Calculated properties

Task: estimate the r²SCAN result for W4Mo3 (space group I4/mmm, tetragonal).
Answer: imaginary part of the interband dielectric function at 3 eV 25 and imaginary part of the interband dielectric function at 5 eV 25

Q: What does r²SCAN give for Ba2RuPtGa6 (space group R-3m)?
A: The imaginary part of the interband dielectric function at 3 eV is 17 and the imaginary part of the interband dielectric function at 5 eV is 6.3.

Q: What does r²SCAN give for Fe5Ni (space group Cmmm, orthorhombic)?
A: The imaginary part of the interband dielectric function at 3 eV is 14 and the imaginary part of the interband dielectric function at 5 eV is 5.6.

Q: What does r²SCAN give for Sc3Au2Zn (space group P-3m1)?
A: The imaginary part of the interband dielectric function at 3 eV is 9.0 and the imaginary part of the interband dielectric function at 5 eV is 7.3.